MgSO4 (I4_1/amd, #141) by SG4 -> volume of the conventional unit cell 244.9 Å³, number of formula units Z 4, volume per atom 10.21 Å³
Ti2CS MAX phase by r2SCAN+D3 -> volume of the conventional unit cell 98.08 Å³, number of atoms in the cell 8, volume per atom 12.26 Å³
1T-MoTe2 (P-3m1, #164) by vdW-DF-cx -> volume of the conventional unit cell 74.55 Å³, number of formula units Z 1
ordered Ga0.5Al0.5N (P4/nmm, #129) by PET-OMat-S (machine-learned potential) -> volume of the conventional unit cell 72.80 Å³, number of atoms in the cell 8